formula, space group, functional, remark, result
Li2CdIn, F-43m, r2SCAN, -, total spin moment per formula unit 0.00 μB
monoclinic Ca(HSO4)2·H2O, C2/c, r²SCAN+rVV10, -, net moment per formula unit 0.00 μB
monoclinic Hf3PdSb7, P21/m, r2SCAN, -, net magnetic moment per formula unit 0.00 μB
Sr2MnVO6, P4/mmm, PBEsol, another spin order may be lower, net moment per formula unit 2.78 μB